SrMn2F6 (space group P-31m); r2SCAN+U; Cv (T = 50 K): 47.7 J/(mol K); Cv (T = 100 K): 109.8 J/(mol K); Cv (T = 200 K): 175.5 J/(mol K); Cv (T = 298 K): 199.8 J/(mol K); Cv (T = 600 K): 217.8 J/(mol K); Cv (T = 1000 K): 222.3 J/(mol K)